1. amorphous Y$_2$O$_3$, electrons trapped by the film itself, mean over sites: HSE (remark: this method missed its lab check; a learned potential made the glass) vertical level above valence band (charge -1 to 0) 3.52 eV, vertical level below conduction band (charge -1 to 0) 1.68 eV, vertical level above valence band (charge -2 to -1) 3.93 eV, vertical level below conduction band (charge -2 to -1) 1.26 eV